## BaSr5O6 in C2/m
Boltzmann equation in r2SCAN results
κ_L,max/κ_L,min (r2SCAN, 300 K): 1.1
lowest directional κ_L at 300 K (r2SCAN): 4.74 W/m·K
r2SCAN average phonon linewidth-to-frequency ratio at 300 K: 3.7 %
orientation-averaged phonon thermal conductivity at 300 K from r²SCAN Boltzmann transport calculations: 4.83 W/m·K